Computed values

Compound, Space group, Functional, Result
LaScSi, I4/mmm, PET-OMAD-S (machine-learned potential), Hill-averaged shear modulus GH 26.05 GPa; Young's modulus (Voigt–Reuss–Hill average) 69.39 GPa; C11 168.0 GPa; C12 -19.58 GPa; C13 52.04 GPa; C33 114.8 GPa
PtSeO₃, "P2₁/m, no. 11", r²SCAN + SOC, Seebeck coefficient S of the undoped material in its most conductive direction at 900 K -818 μV/K; intrinsic thermopower along the second most conductive direction at 900 K 468 μV/K; Seebeck coefficient S of the undoped material at 900 K along the principal axis of lowest conductivity -447 μV/K